Simulation summary

According to GGA-PBE, zirconium iridium boride (ZrIrB) (space group Pnma) has a cell volume V (12 atoms) of 165.7 Å³.

According to HSE, CaB2TiO6 (space group R-3c) has a cell volume V (hexagonal axes) of 632.4 Å³ and a number of atoms in the cell of 60.

According to r²SCAN, the Mg-Ag-Ga compound Mg5Ag2Ga (space group Pbam) has a cell volume V (16 atoms) of 305.8 Å³ and a volume per atom of 19.11 Å³.

At the GGA-PBEsol level, hafnium zirconium titanium nitride (Hf4ZrTiN6) (space group C2/m) shows a cell volume V of 267.6 Å³ and a number of atoms in the cell of 24.

According to r²SCAN, barium tantalum oxide (Ba6Ta2O11) (space group Cm) has a cell volume V (38 atoms) of 683.2 Å³.

According to PET-MAD-S 1.6 (machine-learned potential), InGaAsSb (space group Pmm2) has a cell volume V of 114.4 Å³ and a number of formula units Z of 1.

According to r²SCAN, yttrium palladium zinc silicide (Y2Pd3ZnSi4) (space group P-4m2) has a cell volume V (Z = 1) of 170.6 Å³.

At the r²SCAN level, weberite-type Ho3TaO7 shows a cell volume V (Z = 4) of 575.1 Å³.

According to r²SCAN, KW(PO4)2 (space group C2/m) has a cell volume V (Z = 2) of 348.0 Å³.

At the r2SCAN+rVV10 level, scandium zirconium telluride (ScZr4Te8) (space group R-3m) shows a cell volume V (hexagonal axes) of 1140 Å³ and a number of formula units Z of 3.

According to r2SCAN+U+rVV10, CsMoTcO7 (space group Cmc21) has a cell volume V of 617.2 Å³ and a number of formula units Z of 4.

According to MACE-MPA-0 (machine-learned potential), magnesium chromium nitride (Mg3CrN4) (space group C2/m) has a cell volume V of 381.2 Å³ and a number of atoms in the cell of 32.

At the GGA-PBEsol level, zinc-blende HgTe shows a cell volume V of 275.9 Å³ and a number of formula units Z of 4.

According to r2SCAN+D3(BJ)-ATM, the Au-Cu compound Au5Cu (space group Cmmm) has a cell volume V (12 atoms) of 197.7 Å³ and a volume per atom of 16.47 Å³.

At the PET-MAD-S 1.6 (machine-learned potential) level, barium calcium oxide (Ba3CaO4) (space group Cmmm) shows a cell volume V of 311.0 Å³, a number of formula units Z of 2 and a volume per atom of 19.44 Å³.

According to HSE06+D3(BJ), 2H-NbTe2 (space group P63/mmc) has a cell volume V of 146.9 Å³ and a number of formula units Z of 2.

According to GGA-PBEsol, titanium vanadium silicide (TiVSi2) (space group Pmmm) has a cell volume V of 53.42 Å³ and a number of atoms in the cell of 4.

According to r2SCAN+rVV10, silver chromium selenide (AgCrSe2) (space group R-3m) has a cell volume V (hexagonal axes) of 234.6 Å³, a number of formula units Z of 3 and a volume per atom of 19.55 Å³.

At the GGA-PBE level, the Mn-Co-Pd compound MnCo2Pd (space group P4mm) shows a cell volume V of 51.53 Å³ and a number of formula units Z of 1.

According to HSE06+D3, CuGeAsS (space group R3m) has a cell volume V (hexagonal axes, 12 atoms) of 233.2 Å³ and a volume per atom of 19.43 Å³.

According to r2SCAN0, strontium manganese tin fluoride (Sr7MnSn8F48) (space group Fm-3m) has a cell volume V of 5161 Å³ and a number of atoms in the cell of 256.

According to GGA-PBEsol, tin titanium fluoride (SnTiF6) (space group Fm-3m) has a cell volume V (32 atoms) of 612.8 Å³.

According to r2SCAN+D4, Hg2O (space group P3121) has a cell volume V of 172.3 Å³ and a number of atoms in the cell of 9.

At the MACE-MPA-0 (machine-learned potential) level, lead tin selenide (Pb3SnSe4) (space group P4/mmm) shows a cell volume V (Z = 1) of 236.7 Å³ and a volume per atom of 29.59 Å³.